Calculated properties

Calculations on RuAl (space group P42/mmc) with PBEsol+DMFT yield an electronic specific heat coefficient Cel/T of 6.136 mJ/(mol K²).

Calculations on Fe₂BP₃O₁₂ (space group P6₃/m) with r2SCAN+U yield a vibrational entropy at 50 K of 14 J/(mol K), a vibrational entropy at 100 K of 61 J/(mol K), a vibrational entropy at 200 K of 167 J/(mol K), a vibrational entropy at 298 K of 265 J/(mol K), a vibrational entropy at 600 K of 497 J/(mol K) and a vibrational entropy at 1000 K of 700 J/(mol K).

With r2SCAN+rVV10, we obtain for CmTeCl (space group P4/nmm) an isochoric heat capacity (50 K) of 1.37 k_B per atom, an isochoric heat capacity (100 K) of 2.29 k_B per atom, an isochoric heat capacity (200 K) of 2.78 k_B per atom, an isochoric heat capacity (298 K) of 2.90 k_B per atom, an isochoric heat capacity (600 K) of 2.97 k_B per atom and an isochoric heat capacity (1000 K) of 2.99 k_B per atom.

Calculations on PtCoRh₆ (space group Cmmm) with PBEsol+DMFT yield an electronic specific heat coefficient Cel/T of 50.200 mJ/(mol K²).

With r2SCAN meta-GGA, we obtain for SnY₅Ge₂ (space group I4/mcm) an E above hull of 31 meV/atom, an E_coh per atom of 4.83 eV per atom, a DOS(EF) of 0.65 per eV per atom, an unenhanced Sommerfeld coefficient γ of 12.32 mJ/(mol K²), a theoretical density of 5.56 g/cm³ and an energy of formation including the spin-orbit interaction of -0.877 eV per atom.

With r2SCAN meta-GGA, we obtain for Ir₄CrV₃ (space group Cmmm) an E above hull of 24 meV/atom, an E_coh per atom of 6.24 eV per atom, a DOS(EF) of 0.71 per eV per atom, an unenhanced Sommerfeld coefficient γ of 13.44 mJ/(mol K²), a theoretical density of 14.77 g/cm³ and an energy of formation including the spin-orbit interaction of -0.492 eV per atom.

With PET-OMAD-S (machine-learned potential), we obtain for Y₂SSe₂ (space group Immm) a lowest zone-center optical phonon frequency (negative if imaginary) of 89.84 cm^-1, a linear CTE α_avg (300 K) of 11.79 10⁻⁶/K, a Gruneisen gamma at 300 K of 1.202, a molar heat capacity at constant pressure and 300 K of 120.05 J/(mol K) and an entropy at 298.15 K of 181.45 J/(mol K).

With r2SCAN meta-GGA, we obtain for Ti₅MnSe₁₀ (space group P1̄) an E above hull of 3 meV/atom, an E_coh per atom of 4.53 eV per atom, a DOS(EF) of 0.36 per eV per atom, an unenhanced Sommerfeld coefficient γ of 13.6 mJ/(mol K²) and a theoretical density of 5.16 g/cm³.